First-principles data

Within r2SCAN+rVV10, C14H9CuNO5 (No. 4) is found to have an interlayer d-spacing of the bulk of 7.97 Å and a closest atomic contact between neighboring layers of 2.14 Å.
Ag1 Sb1 (No. 63) was studied in r2SCAN+rVV10, where its interlayer d-spacing of the bulk equals 7.12 Å and its closest atomic contact between neighboring layers equals 3.26 Å.